Simulation summary

[r2SCAN+rVV10] C10H9ClN4S (P-1): elastic stiffness constant C24 = 3.9 GPa, elastic stiffness constant C25 = -0.9 GPa, elastic stiffness constant C26 = -0.5 GPa, elastic stiffness constant C34 = 7.6 GPa, elastic stiffness constant C35 = 5.2 GPa, elastic stiffness constant C36 = -0.3 GPa
[HSE06] TiPd (P4/nmm, #129): lowest zone-centre optic mode frequency (negative when imaginary) = 122.2 cm⁻¹